CeZr<sub>2</sub>F<sub>11</sub> (Ibam, #72) was studied in HSE06, where its theoretical energy gap equals 4.26 eV.
Al on Zr's site in Ba6SrZr(BO3)6 (R-3) was studied in HSE06 (remark: further charges may be stable), where its charge-state transition level (0/-) referenced to the VBM equals 0.79 eV and its charge-state transition level (0/-) under the CBM equals 5.09 eV.
TiC$_{10}$ (No. 65) was studied in r2SCAN, where its modulus of rigidity equals 138 GPa and its E-modulus equals 336 GPa.
C$_{18}$H$_8$F$_{16}$I$_2$N$_4$ (No. 2) was studied in r2SCAN+rVV10, where its theoretical energy gap equals 2.00 eV.